Calculated properties

monoclinic HfTiN₂Br₂ (P2₁/m) was studied in optB88-vdW, where its volume of the unit cell equals 238.5 Å³, its number of atoms in the cell equals 12 and its volume per atom equals 19.87 Å³.
trigonal PbCdZn₂Se₄ (P3m1) was studied in GGA-PBEsol, where its cell volume V equals 216.3 Å³ and its number of atoms in the cell equals 8.